Calculated properties

Calculations on AlZn3Ni4Y16 (R3m, no. 160) with PBE yield a magnetic moment of 0.00 μB per formula unit. Calculations on BiUTe (P4/nmm, no. 129) with r2SCAN yield a total magnetization of 2.81 μB per formula unit. Calculations on BaRaCs2Br6 (Fm-3m, no. 225) with r2SCAN+rVV10 yield a magnetic moment of 0.00 μB/formula unit. With HSEsol, we obtain for SnBa3Cs2Cl4 (Immm, no. 71) a magnetic moment per formula unit of 0.00 μB. With r2SCAN, we obtain for AlHf3B8 (P6/mmm, no. 191) a total magnetization of 0.00 μB per formula unit. Calculations on Fe2NaGe3O9 (P-1, no. 2) with PBE+U (remark: another spin order may be lower) yield a total magnetic moment of 1.01 μB per formula unit. Calculations on Ti2IrRhCo2Al2 (P-4m2) with r2SCAN yield a net magnetic moment of 2.0 μB/formula unit. Calculations on TiCaBaO4 (P21/m, no. 11) with PBE yield a net moment per formula unit of 0.00 μB. Calculations on PbPtTh (F-43m, no. 216) with r2SCAN+rVV10 yield a net magnetic moment per f.u. of 0.00 μ_B. With r2SCAN, we obtain for TiHf3C3N (Pm-3m, no. 221) a net moment of 0.00 μB/formula unit. Calculations on NaLaTi2O6 (R3) with HSE06 yield a net moment of 0.00 μB/formula unit. Calculations on BiCu2SrF8 (P-1, no. 2) with r2SCAN (remark: another spin order may be lower) yield a net moment per formula unit of 1.00 μB. With PBE, we obtain for MnTe2 (Pa-3, no. 205) (remark: other calculations of this phase find no net moment) a net moment of 1.07 μB/formula unit. Calculations on SnSc2K2S6 (P-31m, no. 162) with PBE yield a magnetic moment per formula unit of 0.00 μB. Calculations on TiCu7 (Fm-3m) with optB86b-vdW yield a net moment per formula unit of 0.67 μB. With r2SCAN+rVV10, we obtain for SnHgAg2Te4 (P3m1, no. 156) a total spin moment per formula unit of 0.00 μB. With HSE06, we obtain for Fe3CoNi12 (P4/mmm) (remark: another spin order may be lower) a total magnetization of 22.04 μB per formula unit. Calculations on AlReSi (I4mm, no. 107) with r2SCAN yield a total magnetic moment of 0.00 μB per formula unit. Calculations on Ag16Ge7O24C (P1, no. 1) with HSE06 yield a magnetic moment of 0.00 μB/formula unit. With r2SCAN+U, we obtain for MnNa3O4 (Pmn21, no. 31) (remark: the magnetic order is undecided) a total spin moment per formula unit of 2.0 μB. With r2SCAN+U+rVV10, we obtain for VIn2CsCl6 (P21/c, no. 14) a total magnetization of 2.0 μB per formula unit. Calculations on Rb3Ca2F7 (I4/mmm) with r2SCAN yield a net magnetic moment of 0.00 μB per formula unit. Calculations on MnCaBaO4 (Fmm2, no. 42) with HLE16 yield a total magnetic moment per formula unit of 0.00 μB. With r2SCAN+SOC, we obtain for NdRhIn2 (Cmcm) (remark: other calculations of this phase find no net moment) a magnetic moment per formula unit of 3.30 μB. With r2SCAN+rVV10, we obtain for CuFeS2 (I-42d) a magnetic moment of 0.00 μB/formula unit. Calculations on szomolnokite (FeSO4·H2O) with r2SCAN0 (remark: in its own antiferromagnetic order) yield a net magnetic moment of 0.00 μB per formula unit. With r2SCAN, we obtain for Nb3ZrLaCa3O12 (Pc, no. 7) a magnetic moment of 0.00 μB/formula unit. Calculations on FeCN2 (P63/mmc, no. 194) with r2SCAN yield a magnetic moment per formula unit of 0.00 μB. With HSE06, we obtain for RuCaSrBaO6 (I-4, no. 82) (remark: another spin order may be lower) a net magnetic moment per f.u. of 2.0 μ_B. With r2SCAN+rVV10, we obtain for VSb2I2 (R-3m, no. 166) (remark: the magnetic order is undecided) a total magnetization of 3.0 μB per formula unit. Calculations on Bi3Pd3Y (C2/m, no. 12) with r2SCAN+rVV10 yield a total spin moment per formula unit of 0.00 μB. Calculations on LiNbO3-type FeGaO3 (R3c) with r2SCAN+U yield a total magnetic moment of 0.00 μB/formula unit.